Computed values

C7H5IO2 in P21 by rVV10 => unit cell volume (Z = 2) 350.6 Å³, volume per atom 11.69 Å³